Calculated properties

When Y3Fe2Co6Ni in R-3m is calculated with DFT (r2SCAN), the energy above hull is 83 meV/atom, the cohesive energy is 4.68 eV/atom, the states at Fermi level is 0.67 per eV per atom, the unenhanced Sommerfeld coefficient is 19.1 mJ/(mol K²) and the density is 7.37 g/cm³.